DFT results

r²SCAN gives monoclinic PdAu5Ga4 [C2/m] an energy above hull of 30 meV/atom, a cohesive energy of 3.50 eV/atom, a states at Fermi level of 0.35 per eV per atom, an unenhanced Sommerfeld coefficient of 8.4 mJ/(mol K²), a density of 12.58 g/cm³ and a formation energy with spin-orbit coupling of -0.248 eV/atom. r²SCAN gives CaBe2Ge2-type UCo2P2 an energy above hull of 0.0 meV/atom, a cohesive energy of 5.23 eV/atom, a states at Fermi level of 0.43 per eV per atom, an unenhanced Sommerfeld coefficient of 5.00 mJ/(mol K²), a density of 9.97 g/cm³ and a formation energy with spin-orbit coupling of -0.900 eV/atom. r²SCAN predicts that tetragonal Ba2Pd3AuSn4 [P-4m2] has an energy above hull of 7 meV/atom, a cohesive energy of 4.00 eV/atom, a states at Fermi level of 0.50 per eV per atom, an unenhanced Sommerfeld coefficient of 11.7 mJ/(mol K²), a density of 8.45 g/cm³ and a formation energy with spin-orbit coupling of -0.719 eV/atom. r²SCAN predicts that La2Co3Al9 [C2/c] has an energy above hull of 70 meV/atom, a cohesive energy of 4.32 eV/atom, a states at Fermi level of 0.50 per eV per atom, an unenhanced Sommerfeld coefficient of 16.5 mJ/(mol K²) and a density of 4.98 g/cm³. r²SCAN predicts that tetragonal WPd8 [I4/mmm] has an energy above hull of 0.0 meV/atom, a cohesive energy of 4.64 eV/atom, a states at Fermi level of 0.65 per eV per atom, an unenhanced Sommerfeld coefficient of 13.86 mJ/(mol K²), a density of 12.86 g/cm³ and a formation energy with spin-orbit coupling of -0.103 eV/atom. r²SCAN gives Pd6AlBi [P4/mmm] an energy above hull of 4 meV/atom, a cohesive energy of 4.25 eV/atom, a states at Fermi level of 0.23 per eV per atom, an unenhanced Sommerfeld coefficient of 4.24 mJ/(mol K²), a density of 11.47 g/cm³ and a formation energy with spin-orbit coupling of -0.413 eV/atom. r²SCAN+rVV10 gives orthorhombic CeGdSe4S2 [Amm2] an energy above hull of 1 meV/atom, a cohesive energy of 4.69 eV/atom, a states at Fermi level of 0.37 per eV per atom, an unenhanced Sommerfeld coefficient of 6.96 mJ/(mol K²) and a density of 6.21 g/cm³. r²SCAN predicts that trigonal CaMgRh2Ge2 [P-3m1] has an energy above hull of 38 meV/atom, a cohesive energy of 4.46 eV/atom, a states at Fermi level of 0.52 per eV per atom, an unenhanced Sommerfeld coefficient of 7.38 mJ/(mol K²) and a density of 6.31 g/cm³. r²SCAN gives orthorhombic PdAg3Zn4 [Pmna] an energy above hull of 79 meV/atom, a cohesive energy of 2.45 eV/atom, a states at Fermi level of 0.26 per eV per atom, an unenhanced Sommerfeld coefficient of 4.88 mJ/(mol K²) and a density of 9.37 g/cm³. r²SCAN predicts that orthorhombic V12AlSn2Sb [Pmmm] has an energy above hull of 49 meV/atom, a cohesive energy of 4.46 eV/atom, a states at Fermi level of 1.11 per eV per atom, an unenhanced Sommerfeld coefficient of 41.8 mJ/(mol K²), a density of 7.01 g/cm³ and a formation energy with spin-orbit coupling of -0.163 eV/atom. r²SCAN gives tetragonal NbWAl6 [P4/mmm] an energy above hull of 33 meV/atom, a cohesive energy of 4.80 eV/atom, a states at Fermi level of 0.38 per eV per atom, an unenhanced Sommerfeld coefficient of 7.12 mJ/(mol K²), a density of 5.95 g/cm³ and a formation energy with spin-orbit coupling of -0.297 eV/atom. r²SCAN predicts that tetragonal Ir5In7 [I4mm] has an energy above hull of 51 meV/atom, a cohesive energy of 4.56 eV/atom, a states at Fermi level of 0.64 per eV per atom, an unenhanced Sommerfeld coefficient of 18.1 mJ/(mol K²), a density of 12.22 g/cm³ and a formation energy with spin-orbit coupling of -0.189 eV/atom.